Computed values

LaTiClF6 in P63/mmc; r²SCAN; volume of the conventional unit cell (Z = 2) 295.7 Å³
Pt2Ge3 in Pnma; r²SCAN; unit cell volume 352.0 Å³; number of formula units Z 4
Na2Au2Zn in Immm; r²SCAN; volume of the conventional unit cell (10 atoms) 214.8 Å³
LaSeF in R-3m; PET-MAD-S 1.6 (machine-learned potential); unit cell volume (hexagonal axes) 453.2 Å³; number of formula units Z 6
Sc3Au4Al2 in Amm2; r²SCAN; cell volume V (Z = 2) 332.5 Å³; volume per atom 18.47 Å³
BaP3 in C2/m; r²SCAN; volume of the unit cell (16 atoms) 394.6 Å³
BeCd4Se2Te3 in Cm; GGA-PBEsol; cell volume 578.0 Å³; number of atoms in the cell 20
LaNiCuAl2 in P4/nmm; GGA-PBEsol; cell volume V 177.3 Å³; number of atoms in the cell 10